Within rev-vdW-DF2, ZrCu (P4/nmm) is found to have a unit-cell volume (Z = 2) of 69.03 Å³ and a volume per atom of 17.26 Å³.